* VMnRuCo (space group F-43m), (110) surface, 4.1 Å film: LDA (remark: doubtful) theoretical band gap 0.0 eV
* TaPtGa (space group F-43m): vdW-DF-C09 theoretical band gap 1.0 eV
* tetragonal CaTiIr2Ge (space group I-4m2): HSE06 theoretical band gap 0.0 eV
* tetragonal LaGa6Pd (space group P4/mmm): optB88-vdW theoretical band gap 0.0 eV
* UP2O8Cl (space group C2/m): r2SCAN theoretical band gap 1.8 eV
* triclinic AgAuBr2F3 (space group P-1): r2SCAN theoretical band gap 0.3 eV
* rhombohedral cadmium(II) sulfide (CdS) (space group R3m): HSE06 theoretical band gap 2.2 eV [experiment: CdS (wurtzite, zincblende): band gap = 2.42 eV (300 K, direct)]
* orthorhombic CaAu2Si (space group Cmcm): HSE06 theoretical band gap 0.0 eV